1. intermetallic Pt2Ag4Au3 (space group C2/m, #12): r2SCAN absorption of a small sphere in water (400 to 700 nm) 22 μm²/μm³, absorption of a small sphere in water (700 to 1350 nm) 4.7 μm²/μm³
2. HfZrPd2Ag2In2 (space group P-4m2): r2SCAN absorption of a small sphere in water (400 to 700 nm) 15 μm²/μm³, absorption of a small sphere in water (700 to 1350 nm) 5.8 μm²/μm³